Calculated properties

La6In5Sb in Immm, Sb-121 Moessbauer spectrometry
functional: r²SCAN
chemical isomer shift of antimony with respect to InSb: 0.74 mm/s
quadrupole coupling eQV_zz at the Sb site: 3.45 mm/s
EFG V_zz (Sb): -7.87 ×10²¹ V/m²
Sb quadrupolar asymmetry parameter η_Q: 0.12